Computed values

- La3InS6 (space group R3): PBEsol Debye temperature ΘD from the average sound velocity 210.7 K
- Li3P (space group Pm-3n): HSE06 computed VBM–CBM gap 1.76 eV
- rock-salt PbSe (space group Fm-3m): HSE06 with spin–orbit coupling S_undoped(300 K) with DOS scattering -17 μV K⁻¹, S_undoped(600 K) with DOS scattering -20 μV K⁻¹, S_undoped(900 K) with DOS scattering -27 μV K⁻¹
- Er2MgGe2 (space group P4/mbm): r2SCAN resistivity ρa at T = 300 K 40 μΩ·cm, ρ (I ∥ c) at 300 K 23 μΩ·cm
- CsPrCdTe3 (space group Cmcm): r²SCAN+rVV10 ΔHf -1.32 eV atom⁻¹
- Sn4As6P (space group Cc): r²SCAN+rVV10 avg. Bader vol. (Sn) 25.3 Å^3, avg. Bader vol. (As) 28.1 Å^3, avg. Bader vol. (P) 18.7 Å^3
- Ag2CuIn (space group I4/mmm): PBEsol (remark: doubtful) Fermi-surface average of vF 11.81 10⁵ m/s
- GeTe2F12 (space group Pnnm): r2SCAN elastic stiffness C44 8.2 GPa, elastic stiffness C55 2.6 GPa, elastic stiffness C66 14.3 GPa
- TlPbZrNbO6 (space group R3m), (01-12) surface plane: r2SCAN specific surface energy 0.81 J/m²
- In4AlAs5 (space group Cm): r2SCAN cell volume per atom 27.2 A^3/atom
- Cu2ZnGeTe2S2 (space group C2): r2SCAN elastic stiffness C44 40.8 GPa, elastic stiffness C55 28.4 GPa, elastic stiffness C66 44.4 GPa, elastic stiffness C15 -11.2 GPa, elastic stiffness C25 2.2 GPa, elastic stiffness C35 10.9 GPa
- Zr2O3 (space group P-4m2), (111) surface: r2SCAN specific surface energy 1.85 J/m²
- BaAgCrTe3 (space group P21/m): r²SCAN+rVV10 elastic stiffness C11 49.4 GPa, elastic stiffness C12 26.6 GPa, elastic stiffness C13 34.3 GPa, elastic stiffness C22 84.8 GPa, elastic stiffness C23 29.4 GPa, elastic stiffness C33 67.1 GPa
- matlockite-type barium fluoride chloride, at 300 K: r2SCAN cubic anharmonicity of the forces at classical thermal amplitudes as a percentage of the harmonic term 21, percentage of the inverse lifetime of heat-carrying phonons due to four-phonon collisions 8, percentage contribution of tunneling to thermal conductivity 4
- KAgGa2S4 (space group I-42m): HSE06 cell volume per atom 24.1 A^3/atom
- La2Pd6Sb (space group C2/m): r2SCAN cell volume per atom 20.1 A^3/atom